Simulation summary

PET-OMat-S (machine-learned potential) predicts that kesterite-type copper zinc germanium sulfide has a conventional cell volume (Z = 2) of 304.7 Å³.
HSE06 gives Cs₂SnGe₃O₉ (space group #176) a conventional cell volume of 490.5 Å³ and a number of atoms in the cell of 30.
r²SCAN gives B2 IrAl (space group Pm-3m) a conventional cell volume (2 atoms) of 26.90 Å³ and a volume per atom of 13.45 Å³.
r²SCAN+SOC gives Rh₈Sn (space group #139) a conventional cell volume of 258.6 Å³ and a number of formula units Z of 2.
r²SCAN gives Ruddlesden–Popper Sr₃Ti₂O₇ (space group #139) a conventional cell volume of 309.6 Å³, a number of formula units Z of 2 and a volume per atom of 12.90 Å³.
MACE-MPA-0 (machine-learned potential) gives Ag₅CuBi₂ (space group #25) a conventional cell volume of 165.7 Å³ and a number of atoms in the cell of 8.
r²SCAN predicts that Li₃MgRh₄Zn₄ (space group #8) has a conventional cell volume of 322.1 Å³ and a number of atoms in the cell of 24.
r²SCAN+D3(BJ) predicts that InSe (indium monoselenide) (space group #2) has a conventional cell volume (4 atoms) of 107.2 Å³ and a volume per atom of 26.80 Å³.